{"compound": "Tl3SbS3", "space_group": "R3m", "method": "r²SCAN+rVV10 and r²SCAN", "Frohlich coupling strength for holes": 1.24, "hole-polaron binding energy Eb [meV]": 27, "polaron-renormalised hole mass [m_e]": 0.72, "mean longitudinal optical phonon energy [meV]": 21}
{"compound": "Sr2CuGaO3S", "space_group": "P4/nmm", "system": "holes", "method": "r²SCAN + SOC", "remark": "The undoped crystal's own electrons and holes change the coefficient by 10 μV/K or more up to 10¹⁸ per cm³ at 900 K, and the second set's often at heavier doping and lower temperature too. Those values hang on the gap, and on giving electrons and holes the same relaxation time. r2SCAN usually makes a gap too narrow. HSE06 gives these bands a gap of 2.05 eV", "Seebeck coefficient S at T = 600 K and doping concentration 1e+18 cm⁻³ [μV/K]": 666, "Seebeck coefficient S at T = 600 K and doping concentration 1e+19 cm⁻³ [μV/K]": 468, "Seebeck coefficient S at T = 600 K and doping concentration 1e+20 cm⁻³ [μV/K]": 270, "Seebeck coefficient S at T = 600 K and doping concentration 1e+21 cm⁻³ [μV/K]": 81}
{"compound": "MnCrB4", "space_group": "Immm", "method": "r2SCAN meta-GGA", "Cr-site Vzz [×10²¹ V/m²]": 2.94, "chromium electric field gradient (EFG) asymmetry parameter": 0.19, "magnitude of the Cr quadrupole coupling constant [MHz]": 10.7, "frequency of the uppermost Cr NQR line [MHz]": 5.37, "Mn-site Vzz [×10²¹ V/m²]": 2.95, "manganese electric field gradient (EFG) asymmetry parameter": 0.87}
{"compound": "Ni4Fe3Ge", "space_group": "P4/mmm", "system": "P = 8 GPa", "method": "r2SCAN meta-GGA", "density of states within about 0.2 eV of the Fermi energy [states/eV per atom]": 0.640, "spin polarization near EF [%]": -54.90, "largest atomic spin magnetic moment [Bohr magnetons]": 2.994}
{"compound": "stannite CZGeS", "system": "S 2p3/2 core level", "method": "HSE06 hybrid DFT", "binding energy with respect to the top of the valence band [eV]": 161.55}
{"compound": "ordered Cs0.5Rb2.5CO3F", "space_group": "Pm", "method": "r2SCAN meta-GGA", "wavenumber of the lowest-lying optical phonon at the Brillouin zone centre (negative if imaginary) [cm⁻¹]": -40.32, "mean high-frequency relative permittivity": 2.347, "n_avg (long-wavelength limit, mean over directions)": 1.532}
{"compound": "Sc2Ba2O5", "space_group": "P4/mmm", "system": "electrons", "method": "r²SCAN + SOC", "Seebeck coefficient S at room temperature and doping concentration 1e+18 cm⁻³ [μV/K]": -454, "Seebeck coefficient S at room temperature and doping concentration 1e+19 cm⁻³ [μV/K]": -260, "Seebeck coefficient S at room temperature and doping concentration 1e+20 cm⁻³ [μV/K]": -97, "Seebeck coefficient S at room temperature and doping concentration 1e+21 cm⁻³ [μV/K]": -23}
{"compound": "ZnAg2", "space_group": "C2/m", "method": "r2SCAN meta-GGA", "C46 [GPa]": -10.5}
{"compound": "AlRu3Cr2", "space_group": "P4/mmm", "method": "PBEsol+DMFT", "calculated band gap Eg [eV]": 0.0}
{"compound": "SnCu3", "space_group": "P63/mmc", "system": "(10-10) facet, outermost layer Sn, subsurface Cu", "method": "r2SCAN meta-GGA", "WF [eV]": 4.5}
{"compound": "SrPbO3", "space_group": "R-3", "system": "on the lattice of BaPbO3", "method": "r2SCAN meta-GGA", "average nearest-neighbor distance ⟨dNN⟩ [angstrom]": 2.279, "mean distance d_avg of the 6 nearest atoms from the Sr site [angstrom]": 2.646}
{"compound": "SnY2CaO6", "space_group": "R3", "method": "r2SCAN meta-GGA", "electron Fröhlich coupling constant": 1.83, "electron polaron binding energy [meV]": 135, "m*_pol (electron) [m_e]": 0.70, "mean longitudinal optical phonon energy [meV]": 72}
{"compound": "NaPTeO5", "space_group": "P-1", "method": "r2SCAN meta-GGA", "pressure coefficient of the band gap dE_g/dP [meV/GPa]": -38.0, "calculated bandgap volume deformation potential αV [eV]": 1.13, "inverse volume compressibility [GPa]": 29.8}
{"compound": "HgCd2O3", "space_group": "Imm2", "method": "HSE06 hybrid DFT", "calculated band gap Eg [eV]": 0.3}
{"compound": "CuTbSrS3", "space_group": "Cmcm", "method": "HSE06 hybrid DFT", "remark": "4f levels left out", "calculated band gap Eg [eV]": 2.2}
{"compound": "K2HfSnS4", "space_group": "P2/m", "method": "r²SCAN+rVV10", "ΔE(VB1–VB2) [eV]": 1.80}
{"compound": "CH3NH3F", "space_group": "R3m", "method": "r²SCAN+rVV10", "formation energy from the elements [eV per atom]": -0.6}
{"compound": "Hf5Ru6Ga", "space_group": "Immm", "method": "r2SCAN meta-GGA", "Ga-site Vzz [×10²¹ V/m²]": 0.21, "gallium electric field gradient (EFG) asymmetry parameter": 0.43, "magnitude of the Ga quadrupole coupling constant [MHz]": 0.867, "frequency of the uppermost Ga NQR line [MHz]": 0.447}
{"compound": "A-type lanthanum sesquioxide", "system": "aluminum-nitrogen pair (Al_{La}–N_{O})", "method": "HSE06 hybrid DFT", "remark": "the host may rearrange around Al_La–N_O(+7); Al_La–N_O(+7) may not be converged; shallow levels aren't counted", "most positive stable charge state [e]": 7}
{"compound": "Pd2Ni", "space_group": "Pnma", "method": "r2SCAN meta-GGA", "nearest-neighbour Ni–Pd distance [angstrom]": 2.58}
{"compound": "Sc(SH)S", "space_group": "Cmc21", "method": "HSE06 hybrid DFT", "calculated lowest direct bandgap [eV]": 2.84, "calculated band-gap energy (incl. SOC) [eV]": 2.28}
{"compound": "Ni2CoTeO6", "space_group": "R3", "method": "HSE06 hybrid DFT", "calculated lowest direct bandgap [eV]": 3.15, "calculated band-gap energy (incl. SOC) [eV]": 3.08}
{"compound": "CuSnP2O8", "space_group": "P21/m", "method": "r2SCAN meta-GGA", "volume dependence of the magnetic moment, ∂ln m/∂ln V": 0.08, "inverse volume compressibility [GPa]": 35.3}
{"compound": "Bi2SrTe4", "space_group": "R-3m", "method": "r²SCAN+rVV10", "bulk modulus K [GPa]": 30}
{"compound": "ZrGaF5", "space_group": "C2/c", "method": "HSE06 hybrid DFT", "calculated band gap Eg [eV]": 4.6}
{"compound": "GaAl3As3Sb", "space_group": "Cm", "method": "r²SCAN+rVV10", "electron effective mass m* [m_e]": 0.29}
{"compound": "RhCuNa2F8", "space_group": "C2/m", "method": "r²SCAN+U", "volume [Å³/atom]": 13}
{"compound": "ordered KAuSe0.5S2.5", "space_group": "C2", "method": "revM11", "calculated minimum direct energy gap [eV]": 7.688}
{"compound": "OsTi4La7O21", "space_group": "P-3c1", "method": "r²SCAN+U", "formation energy from the elements [eV per atom]": -3.4}
{"compound": "hexagonal zinc thioindate", "space_group": "P63mc", "system": "sheet, number of layers: 1", "method": "PET-MAD-S 1.6+D3(BJ) (machine-learned potential)", "cleaving energy [J/m²]": 0.6}
{"compound": "CeRuSbO", "space_group": "P4/nmm", "method": "DFT (PBEsol)", "volume [Å³/atom]": 18}
{"compound": "HgAg2GeS4", "space_group": "I-4", "method": "DFT (PBEsol)", "electron effective mass m* [m_e]": 0.06}